Simulation summary

| formula | symmetry | case | method | remark | result |
|---|---|---|---|---|---|
| MnW5Si2 | P-4m2 | - | PBEsol | - | mean density of states in a window of roughly ±0.4 eV centred on E_F 0.554 states/eV per atom; arithmetic mean of the Voigt and Reuss shear moduli 140.6 GPa; isotropic Young's modulus in the Voigt–Reuss–Hill (VRH) scheme 363.3 GPa; highest Γ-point phonon frequency of the simulation cell 371.1 1/cm; enthalpy of mixing ΔH_mix from the Pm-3n end members Mn3Si and W3Si 33.92 meV/atom; Poisson's ratio from the Hill-averaged bulk and shear moduli 0.292 |
| Ru2RhAl3 | P4/mmm | - | r2SCAN | - | Re ε_r at 633 nm wavelength -1.1; ε_2 at 633 nm 7.3 |
| strontianite (strontium carbonate) | - | (100) face, top layer CO3, then 2 Sr, from the bulk band edges | r2SCAN | - | surface electron affinity χ 1.16 eV |
| Ca2Ge | Pnma | Sm on Ca's site, site 4c at 0.15 0.25 0.58, in the growth that favours it most | r2SCAN with HSE06 band edges | - | formation energy ΔE_f with the Fermi level at the center of the bandgap 0.08 eV |
| Ba2CoPO6 | Fm-3m, No. 225 | - | r2SCAN | - | near-E_F spin polarization -100 %; maximum atom-resolved spin moment 2.862 Bohr magnetons |
| SrAg4 | I4/mmm, No. 139 | (100) face, 6.4 Å film | HISS+SOC | doubtful: it includes the strain energy of another functional's geometry | surface energy σ 0.69 J/m^2 |
| Cs2CdSn | P42/m | - | r2SCAN+rVV10 | - | bulk modulus K 12 GPa |
| Ba2ScGaS5 | Cmc21 | - | r2SCAN+rVV10 | - | constant-volume specific heat capacity at 298 K 0.376 J/g·K |